DFT results

Calculations on MgTaRu2 in Fm-3m with r²SCAN yield a net moment per formula unit of 0.00 μB.

Calculations on Nb2Ni3P4 in P-3m1 with r2SCAN+rVV10 yield a net moment per formula unit of 0.00 μB.